Calculated properties

r2SCAN+rVV10 run on triclinic Mg2In2Se5 (No. 1) finished: cell volume V = 249.8 Å³, number of formula units Z = 1, volume per atom = 27.76 Å³
r2SCAN meta-GGA run on tetragonal CuBS2 (No. 122) finished: unit cell volume = 225.0 Å³, number of atoms in the cell = 16
DFT (PBEsol) run on Zr2Ag3 (P4/nmm) finished: conventional cell volume (Z = 2) = 187.4 Å³, volume per atom = 18.74 Å³
r2SCAN+rVV10 run on NaLiNbCl6 (P-31c) finished: cell volume V (Z = 2) = 417.1 Å³
DFT (PBE) run on SrAu2In (Cmcm) finished: cell volume (Z = 4) = 398.6 Å³
r2SCAN+SOC run on tetragonal LaIrGe (No. 109) finished: conventional cell volume = 272.2 Å³, number of atoms in the cell = 12
r2SCAN+D4 run on triclinic ordered AgZnAl0.5Ga0.5Te3 (No. 1) finished: volume of the conventional unit cell (12 atoms) = 355.6 Å³, volume per atom = 29.63 Å³
DFT (PBEsol) run on Nd2ZnO4 (I4/mmm) finished: unit cell volume (14 atoms) = 184.7 Å³
r2SCAN meta-GGA run on rhombohedral KO3Br (No. 160) finished: unit cell volume (hexagonal axes) = 251.8 Å³, number of formula units Z = 3
SevenNet-l3i5+D3(BJ) (machine-learned potential) run on Ba2LuBiO6 (R-3) finished: unit cell volume (hexagonal axes) = 470.2 Å³, number of atoms in the cell = 30, volume per atom = 15.67 Å³
r2SCAN+rVV10 run on cubic ordered In1.5Al0.5O3 (No. 206) finished: unit cell volume = 946.4 Å³, number of atoms in the cell = 80
r2SCAN meta-GGA run on trigonal ordered Ba0.5Sr0.5CaOTe (No. 156) finished: unit-cell volume (8 atoms) = 237.0 Å³
HSE06 hybrid DFT run on monoclinic In2AlGaN3As (No. 8) finished: volume of the conventional unit cell = 251.4 Å³, number of atoms in the cell = 16
r2SCAN meta-GGA run on tetragonal La3Ga4Cl (No. 140) finished: unit cell volume (32 atoms) = 767.4 Å³, volume per atom = 23.98 Å³
r2SCAN meta-GGA run on tetragonal ZrMnRh2 (No. 123) finished: unit cell volume (Z = 1) = 63.12 Å³
MACE-MPA-0 (machine-learned potential) run on monoclinic Li2ScBiS4 (No. 12) finished: unit-cell volume (Z = 2) = 320.4 Å³